Simulation summary

crystal, symmetry, system, functional, remark, result
MgB₄ (001) covered by RuO₂ (101), -, -, r²SCAN+rVV10, -, shortest interatomic distance across the interface 1.44 Å; potential step due to the interface dipole 1.34 eV
monoclinic Sr₂ScTaS₆, "P2₁/c, #14", -, r²SCAN + spin-orbit coupling, "The undoped crystal's own electrons and holes change the coefficient by 10 μV/K or more up to 10¹⁸ per cm³ at 900 K, and the second set's often at heavier doping and lower temperature too. Those values hang on the gap, and on giving electrons and holes the same relaxation time. r2SCAN usually makes a gap too narrow. HSE06 gives these bands a gap of 1.62 eV", undoped Seebeck coefficient at 600 K -359 μV/K; undoped Seebeck coefficient at 900 K -417 μV/K
trigonal AgAsTeO₆, "P3̄1c, #163", -, r²SCAN, -, mean on-site force constant Φii of Ag 43 N/m; mean on-site force constant Φii of As 538 N/m; mean on-site force constant Φii of Te 727 N/m; mean on-site force constant Φii of O 252 N/m
"GaP₀.₆₈₇₅Sb₀.₃₁₂₅/GaP₀.₅Sb₀.₅, pseudomorphic on GaAs(001)", -, -, HSE06 + spin-orbit coupling, -, band offset VBM(GaP₀.₆₈₇₅Sb₀.₃₁₂₅) − VBM(GaP₀.₅Sb₀.₅) -0.229 eV; theoretical bandgap of GaP₀.₆₈₇₅Sb₀.₃₁₂₅ 1.456 eV; theoretical bandgap of GaP₀.₅Sb₀.₅ 1.251 eV
orthorhombic C₁₀H₈N₆Se₂Zn, "Cmce, #64", -, r²SCAN+rVV10 shifted to the HSE06 gap, -, "refractive index along the a axis at 589 nm 1.74; n (E ∥ b, λ = 589 nm) 1.88; real part of the refractive index for E ∥ c at 589 nm 2.16"
monoclinic Ba₄RhAg₂, "C2/m, #12", -, r²SCAN, -, volume-normalized absorption cross section of a small nanosphere in water (400–700 nm) 25 μm²/μm³; volume-normalized absorption cross section of a small nanosphere in water (700–1350 nm) 7.5 μm²/μm³
rhombohedral GeSbTe₃, "R3̄, #148", T/K = 300, r²SCAN+rVV10, -, κL along a 2.2 W/(m K); b-direction phonon thermal conductivity kph 2.2 W/(m K); κ_lat (c axis) 0.73 W/(m K)
trigonal Ti₃Nb₂C₃N₂, "P3̄m1, #164", -, r²SCAN with the coupling to phonons, -, "electronic heat capacity coefficient calculated with r2SCAN, after any correction for spin-orbit interaction 16.21 mJ/(mol K²)"
trigonal Zr₃TiSb₂P₂, "P3m1, #156", -, r²SCAN, -, "unscreened plasma frequency 2.31 eV; rms electron group velocity at EF 3.79 ×10⁵ m/s; product of electrical resistivity ρ and carrier mean free path λ 38.5 ×10⁻¹⁶ Ω m²; ħω_p,min 1.99 eV; highest plasma frequency ωp in any direction 2.46 eV; ρ × λ (best axis) 33.6 ×10⁻¹⁶ Ω m²"
tetragonal BaS₃, "P4̄2₁m, #113", n-type conduction, r²SCAN + spin-orbit coupling, -, largest ratio of power factor to scattering time at room temperature with a thermopower of at least 100 μV/K in magnitude 6.9 ×10¹⁰ W/(m K² s); largest ratio of power factor to scattering time at 600 K with a thermopower of at least 100 μV/K in magnitude 27 ×10¹⁰ W/(m K² s)
orthorhombic Sn₃Si₂, "Imm2, #44", -1% [010] uniaxial strain, SevenNet-l3i5 (machine-learned potential), -, lowest q = 0 optical phonon frequency ν_opt (minus sign if imaginary) 34.33 cm-1
tetragonal BiGa₂S₄, "P4/nnc, #126", -, r²SCANh, -, static k value 14.8
hexagonal Lu₂CoAl₃, "P6₃/mmc, #194", -, r²SCAN, -, fractional change in magnetic moment per fractional change in volume 3.57; bulk modulus B 96.2 GPa
orthorhombic LaInS₃, "Pnma, #62", "chromium substitutional on indium, at the chemical potential limit most favorable to the defect", r²SCAN with HSE06 band edges, -, energy of defect formation with the Fermi level at the gap centre 0.10 eV
monoclinic Y₆AsP₅, "C2/m, #12", -, r²SCAN, -, elastic tensor component C46 17.1 GPa
Cs6K3AlBi4, P63/mmc, -, r²SCAN+rVV10, -, electric field gradient Vzz at Cs 6.75 ×10²¹ V/m²; ηQ(Cs) 0.24; magnitude of e²qQ/h at the Cs site 0.560 MHz; highest ν_NQR(Cs) 0.119 MHz; electric field gradient Vzz at K -1.64 ×10²¹ V/m²; ηQ(K) 0.16
La4Ni3FeO12, P-1, -, r²SCAN+U, -, number of 5d electrons per lanthanum atom in filled states 1.1; DOS-weighted average of E − EF over occupied La 5d states -3.43 eV; number of 4f electrons per lanthanum atom in filled states 0.2; DOS-weighted average of E − EF over occupied La 4f states -2.55 eV; number of 3d electrons per nickel atom in filled states 8.1; DOS-weighted average of E − EF over occupied Ni 3d states -3.79 eV
orthorhombic Na₂Cd₂F₇, "Cmmm, #65", -, r²SCAN, -, saturation magnetization 0.074 T; degree of spin polarisation at the Fermi energy -100 %
trigonal AlSnSbO₆, "P3̄1c, #163", T/K = 300, r²SCAN, -, κL along a 24 W/(m K); b-direction phonon thermal conductivity kph 24 W/(m K); κ_lat (c axis) 26 W/(m K)
monoclinic C₂₀H₁₅AuN₂Sn, "C2/c, #15", -, r²SCAN+rVV10, -, volume 11.5 Å3/atom
tetragonal La₂O, "P4/mmm, #123", -, r²SCAN, -, Tc (μ* = 0.10) 13 K; Tc (μ* = 0.16) 10 K
HgZnSnTe4, P-421m, "temperature: 300, mass of: Hg, mass: 111.0", "Boltzmann equation in PET-MAD, on a structure that the potential relaxed and DFT didn't, with Hg's mass set to 111", -, "orientationally averaged κph at room temperature from the BTE with a machine-learned force field and an artificial mass for one element 1.61 W/(m K); lattice thermal conductivity along the most conductive direction at room temperature from the Boltzmann transport equation (machine-learned potential, atomic mass of one element changed) 1.72 W/(m K); lattice thermal conductivity along the least conductive direction at room temperature (BTE, machine-learned potential, atomic mass of one element changed) 1.56 W/(m K); κ_lat anisotropy (max/min) at room temperature from the phonon BTE using an ML potential, with mass substitution on one element 1.10; directionally averaged lattice thermal conductivity of the isotopically pure crystal at room temperature from the Boltzmann transport equation using a machine-learned interatomic potential, with a modified mass for one element 1.63 W/(m K); average fractional linewidth Γ/ω at room temperature from the ML-potential phonon BTE with a fictitious mass for one atomic species 1.97 %"
orthorhombic TaNb, "Cmmm, #65", -, PBEsol, without LO-TO splitting, highest-frequency Γ mode without LO–TO splitting 167 cm-1
trigonal ZnHfN₂, "P3m1, #156", -, r²SCAN shifted to the HSE06 gap, -, direct absorption onset at α = 1 μm⁻¹ 3.77 eV; theoretical excess of the optical onset over the energy gap 0.41 eV; direct absorption onset at α = 10 μm⁻¹ 4.25 eV; direct-transition absorption coefficient α(589 nm) 0.00 per μm; limiting efficiency of a 0.5-micrometre-thick solar cell based on the direct absorption spectrum 0.3 %